Pt2In [Fm-3m], at 15 GPa
functional: rVV10
density of states N(E) averaged over approximately EF ± 0.2 eV: 0.297 states/eV per atom
Fermi velocity averaged over the Fermi surface: 9.419 10⁵ m/s